formula, symmetry, theory, theoretical energy gap [eV]
ScNi4In, "F-43m, cubic", r²SCAN, 0.00